CaMn$_{2}$As$_{2}$ [P2$_{1}$/m] by HSE06 hybrid DFT (remark: doubtful: it relaxed to a cell whose proportions differ from the given one's by over 8%) => cell volume (Z = 2) 223.0 Å³
MgZnS$_{2}$ [I$\bar{4}$2d] by DFT (PBEsol) => volume of the conventional unit cell 333.6 Å³, number of atoms in the cell 16
HgCd$_{3}$S$_{4}$ [Amm2] by PET-MAD-S 1.6+D3(BJ) (machine-learned potential) => unit cell volume (16 atoms) 402.8 Å³
hcp Ti by DFT (PBE) => unit-cell volume (2 atoms) 34.76 Å³
CdI2-type ZrSe$_{2}$ by r2SCAN+D4 => volume of the conventional unit cell (3 atoms) 78.18 Å³
WTaMoRu [P4mm] by DFT (PBEsol) => unit cell volume 61.90 Å³, number of atoms in the cell 4
Ba6TeS5 [C2/m] by r2SCAN+rVV10 => volume of the conventional unit cell 823.4 Å³, number of formula units Z 2
CaCuSe2 [P4/mmm] by SevenNet-l3i5 (machine-learned potential) => unit-cell volume 92.61 Å³, number of formula units Z 1
Sm2Os2Al [Immm] by r2SCAN meta-GGA => unit cell volume 213.6 Å³, number of atoms in the cell 10, volume per atom 21.36 Å³
ZrVMo2 [P2/m] by r2SCAN meta-GGA => unit-cell volume (4 atoms) 65.61 Å³
Lu2YAlO6 [R-3] by DFT (PBEsol) => unit cell volume (hexagonal axes, 30 atoms) 366.0 Å³
RhCo$_{3}$Pt$_{2}$ [P$\bar{3}$m1] by PET-OMat-S (machine-learned potential) => cell volume V (Z = 1) 80.02 Å³
Ni$_{3}$In$_{2}$Sn [R32] by BEEF-vdW => cell volume V (hexagonal axes, 36 atoms) 656.7 Å³
Ti3Ni4 [I4/mmm] by EAM (force field) (remark: doubtful: it relaxed to a cell whose proportions differ from the given one's by over 8%) => unit cell volume (Z = 2) 192.7 Å³, volume per atom 13.76 Å³
Hf$_{2}$Ni$_{2}$GeSi$_{3}$ [Pm] by SevenNet-l3i5 (machine-learned potential) (remark: doubtful: it relaxed to a cell whose proportions differ from the given one's by over 8%) => conventional cell volume 125.3 Å³, number of formula units Z 1, volume per atom 15.67 Å³
Y$_{2}$O$_{3}$ [Pbcn] by r2SCAN meta-GGA => cell volume V (Z = 4) 282.0 Å³, volume per atom 14.10 Å³
Zr$_{5}$VC$_{6}$ [C2/m] by PET-OMat-S (machine-learned potential) => volume of the unit cell (24 atoms) 297.2 Å³
Cd(IO$_{3}$)$_{2}$ [P2$_{1}$] by DFT (PBEsol) => volume of the conventional unit cell (18 atoms) 282.1 Å³, volume per atom 15.67 Å³
TiNbWAl [Cmm2] by PET-OMAD-S (machine-learned potential) => volume of the conventional unit cell (8 atoms) 129.3 Å³
FeCu$_{3}$ [I4/mmm] by SevenNet-l3i5 (machine-learned potential) => cell volume V (8 atoms) 96.41 Å³
NbCoB$_{4}$ [P6/mmm] by r2SCAN meta-GGA => cell volume 48.90 Å³, number of atoms in the cell 6
CsScSnBr6 [P312] by r2SCAN+rVV10 => cell volume V 360.2 Å³, number of atoms in the cell 9
CaAg2SiTe4 [I-42m] by DFT (PBEsol) => cell volume 509.5 Å³, number of formula units Z 2, volume per atom 31.85 Å³
WMoGa [I4mm] by DFT-LDA => volume of the unit cell (6 atoms) 88.89 Å³